{"formula": "ordered Hf0.5Zr0.5O2", "case": "neutral v_O center (on the site with bonds of Zr 2.03, Hf 2.13, Zr 2.16 Å), ordered ferroelectric, q = 0", "xc": "HSE06 hybrid DFT", "remark": "this method missed its lab check", "formation energy with the chemical potential set to half the energy of a free O2 molecule [eV]": 6.46}
{"formula": "Sc4AuTeSe2", "sg": "P2/m, monoclinic", "xc": "r2SCAN meta-GGA", "real part of the dielectric function at 633 nm": -0.55, "absorptive part ε2 of the complex permittivity for 633 nm light": 11}
{"formula": "Sn3Se2S2", "sg": "C2/m, monoclinic", "xc": "HSE06 with spin–orbit coupling", "Seebeck coefficient at zero doping and T = 600 K [μV K⁻¹]": -386, "Seebeck coefficient at zero doping and T = 900 K [μV K⁻¹]": -293}
{"formula": "Na2PdSiP2", "sg": "Ibam", "xc": "r2SCAN meta-GGA", "⟨V_Bader⟩(Na) [Å^3]": 9.6, "⟨V_Bader⟩(Pd) [Å^3]": 19.5, "⟨V_Bader⟩(Si) [Å^3]": 9.3, "⟨V_Bader⟩(P) [Å^3]": 30.2}
{"formula": "Cu3Fe", "sg": "P-6m2, hexagonal", "xc": "r2SCAN meta-GGA", "density of states at the Fermi level [per eV per atom]": 0.42}
{"formula": "Hf3CeO8", "sg": "P-1, triclinic", "xc": "r2SCAN meta-GGA", "Ce RMS displacement per axis at 298 K [Å]": 0.061, "Hf RMS displacement per axis at 298 K [Å]": 0.060, "O RMS displacement per axis at 298 K [Å]": 0.080}
{"formula": "MgBiCsI6", "sg": "P312, trigonal", "xc": "r2SCAN+rVV10 shifted to the HSE06 gap", "photon energy at which the direct absorption coefficient reaches 1 μm⁻¹ [eV]": 3.68, "calculated onset energy in excess of the band gap Eg [eV]": 0.03, "photon energy at which the direct absorption coefficient reaches 10 μm⁻¹ [eV]": 3.74, "optical absorption coefficient for vertical transitions at a wavelength of 589 nm [per μm]": 0.00, "ideal solar cell efficiency η (thickness L = 0.5 μm, direct absorption) [%]": 0.6}
{"formula": "rocksalt magnesium sulfide", "xc": "r2SCAN+U+rVV10", "calculated E_gap [eV]": 3.45}